First-principles data

We ran PBE0 on MgZnBe₆O₈ (I4̄m2, tetragonal) and found that its band gap by PBE0 is 7.55 eV.